cadmium cyanamide (R-3m, no. 166) by DFT (PBEsol) → conventional cell volume (hexagonal axes) 157.3 Å³, number of atoms in the cell 12